{"formula": "WMoO6", "sg": "#38", "case": "bismuth-on-molybdenum substitution (BiMo)", "xc": "r2SCAN, against HSE06's band edges", "donor ionization energy ΔE_D from the conduction band edge [eV]": 1.20, "acceptor energy level E_A measured from the top of the valence band [eV]": 1.79, "min(E_T − E_V, E_C − E_T) for the deepest defect level [eV]": 1.20}
{"formula": "Li8TaNb7O24", "sg": "#146", "case": "rhodium-on-tantalum substitution (RhTa)", "xc": "r2SCAN, against HSE06's band edges", "donor ionization energy ΔE_D from the conduction band edge [eV]": 3.11, "acceptor energy level E_A measured from the top of the valence band [eV]": 2.21, "min(E_T − E_V, E_C − E_T) for the deepest defect level [eV]": 2.51, "defect emission peak energy [eV]": 1.84, "classical capture barrier [eV]": 1.23}